First-principles data

- Ga3Al4P6Sb (R3m), in the Ga3Al4P6As lattice: r²SCAN average nearest-neighbor distance 2.352 Å, mean distance between the antimony site and the 4 closest atoms 2.525 Å
- Mg-Pt-In compound MgPtIn (I4mm), (100) slab, 8.7 Å thick film: r²SCAN average nearest-neighbor distance 2.703 Å, height difference between the highest and lowest nuclei in the film 7.073 Å, shortest interatomic distance 2.652 Å
- MgSiO3 (Ibam), applied [001]–[010] shear of +1.12%: r²SCAN average nearest-neighbor distance 1.681 Å, minimum first-shell coordination distance d_min of Si 1.614 Å, d_max from Si to its first coordination shell 1.633 Å
- AgSn3 (P4/mmm): GGA-PBEsol average nearest-neighbor distance 3.082 Å, mean distance between the tin site and the 12 closest atoms 3.281 Å
- Zn4HgSeTe4 (P1), +2.4% biaxial strain in the (001) plane, other dimensions held: HSE average nearest-neighbor distance 2.632 Å, minimum first-shell coordination distance d_min of Te 2.684 Å, d_max from Te to its first coordination shell 2.863 Å
- RbNbS3 (rubidium niobium sulfide) (Amm2), in the KNbS3 lattice: GGA-PBEsol average nearest-neighbor distance 2.486 Å, mean distance between the rubidium site and the 11 closest atoms 3.400 Å
- Cs3AgF4 (Immm), (100) surface, 6.0 Å film: HSE average nearest-neighbor distance 2.515 Å, height difference between the highest and lowest nuclei in the film 4.712 Å, shortest interatomic distance 2.324 Å
- Cd2SiO4 (P-3m1), in the Zn2SiO4 lattice: r²SCAN average nearest-neighbor distance 1.743 Å, mean distance between the cadmium site and the 6 closest atoms 2.158 Å